hexagonal V4Al23 in P63/mmc, No. 194; r2SCAN meta-GGA; mean on-site force constant Φ_ii of V 223 N/m; mean on-site force constant Φ_ii of Al 109 N/m
monoclinic Sr2SnO2S2 in C2/m, No. 12; WC; theoretical VBM–CBM gap 2.24 eV
orthorhombic Hg2ZnS3 in Cmc21, No. 36; r2SCAN meta-GGA; P_s 55.3 μC/cm2; ferroelectric switching barrier (upper bound) 122 meV per atom; upper bound on the polar well depth 122 meV per atom; upper limit on the intrinsic ferroelectric switching field E_sw 23.2 MV/cm; excess energy of the non-polar reference phase over the polar crystal 122 meV per atom
tetragonal Fe2PtGe in P4/mmm, No. 123; r2SCAN meta-GGA; L* (CIELAB colour) 75; color coordinate a* 3; b* (CIELAB color) 2; CIELAB chroma C* 4
tetragonal CuIn3As2Se2 in P-4m2, No. 115; SG4; formation enthalpy -0.25 eV atom⁻¹
ferroelectric LiTaO3 in R3c, No. 161, +3% strain along [0001], no Poisson relaxation; DFT (PBEsol); theoretical direct gap E_g,dir 3.699 eV; vs experiment: unstrained LiTaO3 (R3c): smallest direct gap 4.9 eV (298 K)
orthorhombic YNiGe2 in Cmcm, No. 63; r2SCAN meta-GGA; ħω_p,a 5.1 eV; Drude plasma frequency along b 3.6 eV; ω_p (E ∥ c) 5.0 eV
rhombohedral MgIn6Ga8 in R-3, No. 148; r2SCAN meta-GGA; unscreened plasma energy of the conduction electrons 6.10 eV; smallest principal value of unscreened ħω_p 5.92 eV; ħω of the lowest plasmon 12.34 eV; −Re(ε)/Im(ε) at a wavelength of 633 nm 1.5; fraction of incident sunlight absorbed by an opaque specimen 14 %; visible light transmittance of a 10 nm film 10 %
K3OI in Pm-3m; r²SCAN + spin-orbit coupling; Δ_SO 0.029 eV; magnitude of the valence-band spin splitting 0.00 meV; valence-band spin-splitting coefficient α 0.00 eV Å; spin splitting Δ_CB 0.00 meV; SOC-induced spin-splitting parameter α (conduction band) 0.00 eV Å
TiTaPdPt in P4mm; r2SCAN meta-GGA; absorption cross section per unit volume of a small sphere in water from 400 to 700 nm 12 μm²/μm³; absorption cross section per unit volume of a small sphere in water from 700 to 1350 nm 4.4 μm²/μm³
triclinic C6H16CoN10O8 in P-1, No. 2, under biaxial strain of +2.4% in the (001) plane; r²SCAN0; theoretical VBM–CBM gap 6.38 eV
tetragonal Sc4CoAg3 in P4/mmm, No. 123, +3.6% strain applied along the [001] axis; DFT (PBEsol); lattice parameter a 3.173 Å; unit-cell edge length c 14.48 Å; density 6.407 g cm⁻³; average nearest-neighbor distance ⟨d_NN⟩ 2.850 Å; shortest Co–X distance (X in the first shell) 2.704 Å; maximum first-shell Co–neighbour separation r_max 2.704 Å